{"compound": "cubic strontium sulfide (100)/orthorhombic strontium hydride (011) interface", "method": "r2SCAN+rVV10", "work of separation [J/m²]": 0.617, "shortest distance across [Å]": 2.48, "interface dipole [eV]": -0.125}
{"compound": "Pr3SbO3", "space_group": "C2/m", "method": "r2SCAN+rVV10", "density [g/cm³]": 6.57, "energy above competing phases [meV/atom]": 22}